Computed values

r2SCAN meta-GGA predicts that Cs2 P2 Si1 [Ibam, no. 72] has a lowest zone-center optical phonon frequency (negative if imaginary) of 37.89 1/cm, a direction-averaged optical dielectric constant of 5.095 and a n_avg (long-wavelength limit, mean over directions) of 2.257.
GGA-PBEsol predicts that B2 Ni1 Y1 [Amm2, no. 38] (uniaxial strain ∥ [100]: +0.75%) has a lowest zone-center optical phonon frequency (negative if imaginary) of 144.6 1/cm.
HSE06 hybrid DFT predicts that Cu5Si [P-62m] (-2% uniaxial strain along [11-20]) has a lowest zone-center optical phonon frequency (negative if imaginary) of 99.41 1/cm.
PET-MAD-S 1.6 (machine-learned potential) gives La1 Mg2 P3 Zn1 [P6_3/mmc, no. 194] a lowest zone-center optical phonon frequency (negative if imaginary) of 35.02 1/cm.
PET-OMat-S (machine-learned potential) predicts that Mo7 Ni2 Rh1 [P3m1, no. 156] has a lowest zone-center optical phonon frequency (negative if imaginary) of -55.42 1/cm.
r2SCAN meta-GGA predicts that CuAlSTe [Cc] (+3% biaxial strain in the (001) plane, other dimensions held) has a lowest zone-center optical phonon frequency (negative if imaginary) of 69.52 1/cm, a direction-averaged optical dielectric constant of 7.433 and a n_avg (long-wavelength limit, mean over directions) of 2.726.
MACE-MPA-0 (machine-learned potential) predicts that Ba2 O9 Sr1 Ti3 [P3m1, no. 156] has a lowest zone-center optical phonon frequency (negative if imaginary) of 92.73 1/cm.
PET-OMAD-S (machine-learned potential) predicts that Ag5 La1 Se4 [C2/m, no. 12] has a lowest zone-center optical phonon frequency (negative if imaginary) of 14.97 1/cm.